r2SCAN meta-GGA gives BiCsO4Si (P21/m) a cell volume per atom of 19.0 Å^3/atom.
revPBE0 predicts that AgBr6Cs2Y (Fm-3m) has a calculated band gap of 5.40 eV.